cubic Laves phase PrPt2 was studied in r2SCAN, where its states at the Fermi level equals 0.26 per eV per atom.
Within r2SCAN, Ru2TaIn in P4/mmm is found to have a unscreened plasma energy of free electrons of 2.15 eV, a least unscreened plasma energy over polarisations of 1.12 eV, a lowest plasmon of 14.12 eV, a sunlight absorbed by an opaque piece of 48 %, a daylight through a 10 nm film of 15 % and a width of hyperbolic range of 0.00 eV.
Within r2SCAN+rVV10 shifted to the HSE06 gap, Cs2PS5 in P-1 is found to have an onset of direct absorption at 1 per μm of 3.28 eV, a theoretical onset above band gap of 0.04 eV, an onset of direct absorption at 10 per μm of 4.16 eV, a direct absorption at 589 nm of 0.00 per μm and an efficiency of an ideal solar cell 0.5 μm thick by direct absorption of 2.3 %.
Mg3Zn4Se7 in R3m was studied in HSE06, where its volume equals 24 Å³/atom.
Pt2Ag2Au3 in C2/m was studied in r2SCAN, where its nearest neighbours (Pt–Pt) equals 2.75 Å, its nearest neighbours (Ag–Au) equals 2.82 Å and its nearest neighbours (Au–Au) equals 2.84 Å.
amorphous Cu0.64La0.23Al0.13 was studied in r2SCAN (remark: a learned potential made the glass), where its harmonic heat capacity (100 K) equals 0.235 J/(g K), its harmonic heat capacity (150 K) equals 0.278 J/(g K), its harmonic heat capacity (200 K) equals 0.297 J/(g K), its harmonic heat capacity (250 K) equals 0.307 J/(g K), its harmonic heat capacity (300 K) equals 0.313 J/(g K) and its harmonic heat capacity (400 K) equals 0.319 J/(g K).
NiTeSe2 in P21 was studied in r2SCAN+rVV10, where its hole mass (at 14° from the normal to the bc plane) equals 0.72 m_e, its hole mass (along b) equals 2.0 m_e and its hole mass (at 14° from c) equals 3.1 m_e.
Within r2SCAN, Zr4Cr in I4/m is found to have a bulk modulus of 85 GPa.
Within HSE06, CeOsP2 in R-3m is found to have a theoretical band gap of 0.5 eV.
Within r2SCAN, Gd3InO6 in Cmc21 is found to have an isochoric specific heat at 298 K of 0.301 J/(g K).
Within r2SCAN with HSE06 band edges, the PtAl2–InGaP2(110) interface (remark: this method failed its lab check) is found to have an electron barrier of 0.79 eV and a hole barrier of 0.95 eV.
A dilute Ga solute in L12 ScAl3 in Pm-3m was studied in r2SCAN (remark: it replaces Al; with a chemical potential of -0.33 eV for the replaced atom), where its heat of solution from its element equals -0.40 eV.